{"formula": "tetragonal LiSiBO4", "sg": "I-4, No. 82", "xc": "r2SCAN", "modulus of rigidity (G) [GPa]": 77, "Young's modulus [GPa]": 184}
{"formula": "Ag7In", "sg": "Fmmm", "xc": "r2SCAN", "mass density [g/cm^3]": 10.15, "average nearest-neighbour interatomic distance [Å]": 2.907, "unit cell dimension a [Å]": 5.884, "unit-cell parameter b [Å]": 8.255, "cell parameter along the c axis [Å]": 11.72, "average In-site bond length (12 nearest neighbors) [Å]": 2.939}
{"formula": "TiSn2NbTe8", "sg": "P3m1", "xc": "WC", "average DOS within approximately ±0.4 eV of the Fermi level [states/eV per atom]": 0.609}
{"formula": "orthorhombic Ge2ON2", "sg": "Cmc21, No. 36", "case": "point defect C(O)", "xc": "r2SCAN with HSE06 band edges", "remark": "further charges may be stable", "trap level E_t − E_v (0/−) [eV]": 3.60}
{"formula": "monoclinic CaSbO2Cl", "sg": "P21/m, No. 11", "case": "+1% (001) biaxial strain", "xc": "r2SCAN", "V/N [Å3/atom]": 19}
{"formula": "tetragonal Cs2Cu2TiSe4", "sg": "P42/mcm, No. 132", "xc": "r2SCAN+rVV10", "bulk modulus B [GPa]": 34}
{"formula": "orthorhombic SiCoGe", "sg": "Pnma, No. 62", "case": "uniaxial [010] strain of -2%", "xc": "r2SCAN", "average DOS within approximately ±0.4 eV of the Fermi level [states/eV per atom]": 0.546, "strain energy per atom [meV/atom]": 2.907, "uniaxial stress σ (positive in tension) [GPa]": -3.064}
{"formula": "hexagonal RbKS2", "sg": "P-62m, No. 189", "xc": "r2SCAN+rVV10", "effective mass of electrons in the (001) plane [mₑ]": 1.4, "m_e*[001] [mₑ]": 0.24}
{"formula": "monoclinic C7H6ClNS", "sg": "P21/c, No. 14", "xc": "r2SCAN+rVV10", "EFG tensor eigenvalue V_zz for N [×10²¹ V/m²]": -5.13, "EFG asymmetry (N)": 0.43, "size of the N NMR quadrupolar coupling C_Q [MHz]": 2.54, "highest N NQR frequency [MHz]": 2.18, "EFG tensor eigenvalue V_zz for S [×10²¹ V/m²]": 18.1, "EFG asymmetry (S)": 0.86}
{"formula": "tetragonal WRh4Pt4", "sg": "I4/mmm, No. 139", "xc": "r2SCAN", "EFG asymmetry (W)": 0.00}
{"formula": "Zn3Ti2O7", "sg": "Cmc21", "case": "holes", "xc": "HSE06+SOC", "maximum PF/τ at 300 K [×10¹⁰ W/(m K² s)]": 14, "maximum PF/τ at 600 K [×10¹⁰ W/(m K² s)]": 27, "maximum PF/τ at 900 K [×10¹⁰ W/(m K² s)]": 32}
{"formula": "tetragonal Nb2VMo5", "sg": "I4/mmm, No. 139", "xc": "r2SCAN", "modulus of rigidity (G) [GPa]": 96.9, "Young's modulus [GPa]": 256, "negative ratio of transverse to axial strain": 0.32, "mass density [g/cm^3]": 9.40, "inverse volume compressibility [GPa]": 241, "universal anisotropy index (5G_V/G_R + K_V/K_R − 6)": 0.53}